Calculated properties

Within r²SCAN, BaSiS3(1 0 1) (Pnma) is found to have a surface formation energy of 0.39 J/m^2.
ordered MgGe0.5Si0.5N2(2 1 0) (Pmn21) was studied in r²SCAN, where its surface formation energy equals 1.75 J/m^2.
A (0001) slab of platinum sesquisulfide (Pt2S3) (R-3m) was studied in r2SCAN+rVV10, where its surface formation energy equals 0.21 J/m^2.
Within r²SCAN, Zn9Ni3Zr(0 0 1) (C2/m) (non-spin-polarized) is found to have a surface formation energy of 1.39 J/m^2.
The (114) surface of Th3Ni2B2C3 (I4/mmm) (no spin) was studied in r²SCAN, where its surface formation energy equals 1.53 J/m^2.
Within r²SCAN, Ir3Si2(3 0 2) (Pnma) (remark: perhaps lowered by a distortion) is found to have a surface formation energy of 1.83 J/m^2.
ordered W0.5Mo0.5SeS(10-14) (P-6m2) was studied in r2SCAN+rVV10 (remark: may be polar), where its surface formation energy equals 1.21 J/m^2.
Within r²SCAN, ScHo3O6(21-31) (R-3) is found to have a surface formation energy of 1.44 J/m^2.
The (100) surface of HfNiGe2 (P4/nmm) (9.5 Å film) was studied in BLYP (remark: doubtful: it includes the strain energy of another functional's geometry), where its surface formation energy equals 0.99 J/m^2.
Within r²SCAN, Heusler GaMnIr2(1 0 0) (terminated by a half layer of MnGa, with 2 Ir beneath) is found to have a surface formation energy of 2.44 J/m^2.
Within r2SCAN+rVV10, ZnNa6Br8(1 0 0) (Fm-3m) is found to have a surface formation energy of 0.22 J/m^2.
Within PET-OMat-S (machine-learned potential), the (10-10) surface of Zr6GeBi2 (P-62m) (13.2 Å film) is found to have a surface formation energy of 1.12 J/m^2.
Within r²SCAN, the (101) surface of vysotskite (PdS) (P42/m) (ending in Pd over 2 S) is found to have a surface formation energy of 0.94 J/m^2.
The (101) surface of Tl3LaS3 (P21/m) was studied in r2SCAN+rVV10, where its surface formation energy equals 0.24 J/m^2.
Within r²SCAN, the (001) surface of GdTi4Fe5 (P4/m) is found to have a surface formation energy of 1.84 J/m^2.
Within r2SCAN+rVV10, Y2C2Te(1 1 -2) (C2/m) is found to have a surface formation energy of 0.74 J/m^2.
Within r²SCAN, the (301) surface of Mg2MnPd6 (P42/mnm) is found to have a surface formation energy of 1.37 J/m^2.
Within GGA-PBEsol, Al5NiCo2Ru2(0 1 0) (Amm2) (6.1 Å thick film) is found to have a surface formation energy of 2.45 J/m^2.
Within r²SCAN, the (11-2) surface of Y2CS (C2/m) is found to have a surface formation energy of 0.83 J/m^2.
Within r2SCAN+rVV10, the (100) surface of Cs8PdI6 (P4/mmm) is found to have a surface formation energy of 0.19 J/m^2.
The (01-1) surface of RuNb8Mo3O32 (P1) was studied in r²SCAN, where its surface formation energy equals 0.78 J/m^2.
Within GGA-PBEsol, ordered CoGe0.2Si0.8(1 0 1) (P4/m) (9.7 Å thick film) is found to have a surface formation energy of 1.67 J/m^2.
In3PtY4(1 1 0) (P4/mmm) (5.0 Å thick film) was studied in r²SCAN, where its surface formation energy equals 0.92 J/m^2.
AuIrTa6(2 0 1) (Pm-3) was studied in r²SCAN, where its surface formation energy equals 2.97 J/m^2.